DFT results

La3PdIn11 (space group P4/mmm, tetragonal)
functional: DFT (r2SCAN)
states at the Fermi level per eV per atom of its element (La 5d): 0.53
states at the Fermi level per eV per atom of its element (La 4f): 0.14
states at the Fermi level per eV per atom of its element (Pd 4d): 0.20
states at the Fermi level per eV per atom of its element (In 5s): 0.089
states at the Fermi level per eV per atom of its element (In 5p): 0.29

HfTi2Sn (space group Cmcm, orthorhombic)
functional: DFT (r2SCAN)
states at the Fermi level per eV per atom of its element (Hf 5d): 0.53
states at the Fermi level per eV per atom of its element (Ti 3d): 0.66
states at the Fermi level per eV per atom of its element (Sn 5s): 0.004
states at the Fermi level per eV per atom of its element (Sn 5p): 0.099

Mo2AlC (space group R3m)
functional: DFT (r2SCAN)
states at the Fermi level per eV per atom of its element (Mo 4d): 0.78
states at the Fermi level per eV per atom of its element (Al 3p): 0.11
states at the Fermi level per eV per atom of its element (C 2p): 0.060

RhHg2 (space group P4/mmm)
functional: DFT (r2SCAN)
states at the Fermi level per eV per atom of its element (Rh 4d): 0.53
states at the Fermi level per eV per atom of its element (Hg 5d): 0.022